Computed values

With r²SCAN+U, we obtain for orthorhombic calcium manganite in Cmcm an opposite-spin valence band edge below the VBM of 0.28 eV and a fully spin-polarised energy range at the bottom of the conduction band of 0.58 eV.
Calculations on La3Ni6Zn2 in Im-3m with r²SCAN yield an absorption cross section per unit volume of a small sphere in water from 400 to 700 nm of 14 μm²/μm³ and an absorption cross section per unit volume of a small sphere in water from 700 to 1350 nm of 3.7 μm²/μm³.
With r²SCAN, we obtain for monoclinic InAlS₂ in C2/c a minimum optical phonon frequency ω_min at the Γ point (imaginary modes negative) of 34.00 cm⁻¹.
With r²SCAN, we obtain for orthorhombic LiGaCl₃ in Pnma an average Bader volume per Li atom of 4.0 Å3, an average Bader volume per Ga atom of 14.1 Å3 and an average Bader volume per Cl atom of 31.2 Å3.
With HSE06 with spin–orbit coupling, we obtain for holes in In2Te2S in Imm2 a maximum power factor divided by relaxation time at room temperature of 7.1 ×10¹⁰ W/(m K² s), a maximum power factor divided by relaxation time at 600 K of 26 ×10¹⁰ W/(m K² s) and a maximum power factor divided by relaxation time at 900 K of 48 ×10¹⁰ W/(m K² s).
Calculations on YAu2Zn in R-3m with r²SCAN yield an electric field gradient (EFG) V_zz at yttrium nuclei of -1.73 ×10²¹ V/m², an EFG asymmetry parameter η at the Y site of 0.00, an electric field gradient (EFG) V_zz at zinc nuclei of 5.47 ×10²¹ V/m², an EFG asymmetry parameter η at the Zn site of 0.00, a magnitude of the Zn quadrupole coupling constant of 16.1 MHz and a Zn NQR frequency ν_NQR (highest line) of 4.84 MHz.
Calculations on rhombohedral MgZnTeSe in R3m with r²SCAN yield a mean static relative permittivity ε_s of 8.4, a mean energy ⟨ħω⟩ of the polar phonon modes of 33 meV and an average phonon energy of 20 meV.
Calculations on Ti3Pt2In3 in P-62m with r²SCAN yield an unscreened free-electron (Drude) plasma energy of 2.98 eV, a lowest bare plasma energy over all polarisations of 1.88 eV, a lowest plasmon energy ħω_pl of 13.07 eV, a quasi-static Q_LSPR (−ε_1/ε_2) at 633 nm of 0.04, an absorptance averaged over the solar spectrum in the opaque limit of 41 % and a daylight transmittance of a 10 nm film of 22 %.
With r²SCAN with HSE06 band edges, we obtain for H at an interstitial site (Hᵢ) in calcium-ferrite-type CaCo₂O₄ a ZPL position for hole capture by a center of charge 0 of 2.09 eV, a structural relaxation energy after a defect of charge 0 captures a hole of 0.34 eV, an average phonon energy for hole capture in charge state 0 of 54 meV, a S (Huang–Rhys, lower bound) for h⁺ capture at q = 0 of 6.2, a classical hole capture barrier (q = 0) of 2.27 eV and a PL peak position for radiative hole capture by the 0 charge state of 1.75 eV.
With r²SCAN+rVV10, we obtain for orthorhombic Sr₃AsN in Pnma (remark: without LO-TO splitting) an ω_max(Γ) of 431 cm⁻¹.
Calculations on 3R-niobium diselenide (+1% biaxial strain in (0001), no Poisson relaxation) with r²SCAN+D3(BJ) yield a minimum optical phonon frequency ω_min at the Γ point (imaginary modes negative) of 131.8 cm⁻¹.
Calculations on tetragonal HfTi₂InB in P4/mmm with r²SCAN yield a volume scaling exponent of the magnetic moment of 3.34 and a bulk modulus of elasticity of 129 GPa.
Calculations on Hf2Nb2Au in I4/mmm with r²SCAN yield a Fermi-level density of states g(E_F) in the presence of SOC of 0.75 per eV per atom.
With HSE, we obtain for the S-Y pair (S_{O}–Y_{Hf}) in baddeleyite-type hafnium oxide (remark: a level of S_O–Y_Hf may be missing) a charge-state transition level (3+/+) referenced to the VBM of 1.68 eV, a charge-state transition level (3+/+) under the CBM of 4.00 eV, a charge-state transition level (+/-) referenced to the VBM of 2.29 eV and a charge-state transition level (+/-) under the CBM of 3.40 eV.
With r²SCAN+rVV10, we obtain for monoclinic Tl₃Ba₂NpS₆ in C2/m a heat of formation of -1.44 eV/atom.
With r²SCAN, we obtain for monoclinic Ca₈Au₂Zn in Cm an Au 5d electron count per atom (filled states) of 9.8, an E_F-referenced center of mass of the occupied Au 5d partial DOS of -4.90 eV, a Zn 3d electron count per atom (filled states) of 10 and an E_F-referenced center of mass of the occupied Zn 3d partial DOS of -7.09 eV.
Calculations on cubic Zr₂IrCu in Fm3̄m with r²SCAN yield an unscreened free-electron (Drude) plasma energy of 4.55 eV, a lowest plasmon energy ħω_pl of 14.17 eV, a quasi-static Q_LSPR (−ε_1/ε_2) at 633 nm of 0.57, an absorptance averaged over the solar spectrum in the opaque limit of 42 %, a daylight transmittance of a 10 nm film of 44 % and an average interband ε₂ between 800 and 2500 nm of 42.
Calculations on monoclinic Cs₂Sn₃Br₈ in C2/m with r²SCAN+rVV10 yield an electric field gradient (EFG) V_zz at cesium nuclei of 4.58 ×10²¹ V/m², an EFG asymmetry parameter η at the Cs site of 0.90, a magnitude of the Cs quadrupole coupling constant of 0.380 MHz and a Cs NQR frequency ν_NQR (highest line) of 0.074 MHz.
Calculations on orthorhombic Zr₃Rh₄Cu in Pmmm with r²SCAN yield a G-modulus of 64.5 GPa, a Young's modulus of 173 GPa, a Poisson's ratio (μ) of 0.34, a crystal density of 9.54 g/cm^3, a bulk modulus of elasticity of 185 GPa and an elastic anisotropy index Aᵁ of 0.25.
With r²SCAN, we obtain for RuCuSn4 in I4/mcm an electric field gradient (EFG) V_zz at ruthenium nuclei of 1.33 ×10²¹ V/m², an EFG asymmetry parameter η at the Ru site of 0.00, a magnitude of the Ru quadrupole coupling constant of 14.7 MHz, a Ru NQR frequency ν_NQR (highest line) of 4.42 MHz, an electric field gradient (EFG) V_zz at copper nuclei of -5.33 ×10²¹ V/m² and an EFG asymmetry parameter η at the Cu site of 0.00.
Calculations on monoclinic Ca₃RhGa₃ in C2/m with r²SCAN yield a N(E_F) of 0.60 per eV per atom.
Calculations on a S-on-Bi antisite (S_{Bi}) in bismuthinite (bismuth sulfide) (Wyckoff position 4c at (0.01, 0.25, 0.17)) with DD-RSH-CAM yield a charge-state transition level (+/-) referenced to the VBM of 1.05 eV and a charge-state transition level (+/-) under the CBM of 0.88 eV.
Calculations on free holes in monoclinic SrCaGeS₄ in P2₁/m with HSE06 with spin–orbit coupling yield a S (300 K, doping 1e+18 cm⁻³) of 533 uV/K, a S (300 K, doping 1e+19 cm⁻³) of 338 uV/K, a S (300 K, doping 1e+20 cm⁻³) of 166 uV/K and a S (300 K, doping 1e+21 cm⁻³) of 47 uV/K.
Calculations on tetragonal Sr₂Co₄GaSi₃ in P4mm with r²SCAN yield a mean Bader charge on strontium atoms of 1.36 e, a mean Bader charge on cobalt atoms of -0.55 e, a mean Bader charge on gallium atoms of -0.26 e and a mean Bader charge on silicon atoms of -0.10 e.